Rb2Pd3S4 [Fddd]
functional: r2SCAN+rVV10
total spin moment per formula unit: 0.00 μB

La3PbO [Pm-3m]
functional: r2SCAN
net magnetic moment per formula unit: 0.00 μB

antiperovskite Mn3NiN [Pm-3m]
functional: r2SCAN
net magnetic moment: 0.00 μB/formula unit

SnReCl8 [Immm]
functional: r2SCAN+rVV10
remark: the magnetic order is undecided
total spin moment: 1.0 μB/formula unit

Ti2CS MAX phase
functional: r2SCAN
total magnetic moment per formula unit: 0.00 μB

CsY4SnS4 [R-3m]
functional: r2SCAN
net moment: 0.00 μB/formula unit

Li2S [P63/mmc]
functional: HSE06
net magnetic moment: 0.00 μB per formula unit

TlICl4 [Fddd]
functional: r2SCAN
net moment per formula unit: 0.00 μB

FeCo5 [P-6m2]
functional: PBEsol
remark: another spin order may be lower
total magnetic moment: 9.98 μB per formula unit

CsCoO2 [P212121]
functional: r2SCAN+rVV10
total magnetic moment per formula unit: 0.00 μB

filled skutterudite LaFe4Sb12
functional: TPSS
remark: other calculations of this phase find no net moment
net magnetic moment: 1.07 μB per formula unit

inverse spinel nickel aluminate [P4122]
functional: r2SCAN+U
net moment: 0.00 μB/formula unit